Calculated properties

## Pd5Cu3 in No. 65
r²SCAN results
hull distance: 15 meV per atom
cohesive energy: 4.10 eV per atom
electronic DOS g(EF): 0.88 per eV per atom
bare Sommerfeld coefficient: 16.56 mJ/(mol K²)
crystallographic density Dx: 10.93 g/cm3

## V2ReS3Se3 in No. 8, keeping the Mo2ReS3Se3 lattice
PBEsol+DMFT results
electronic specific heat coefficient Cel/T: 22.509 mJ/(mol K²)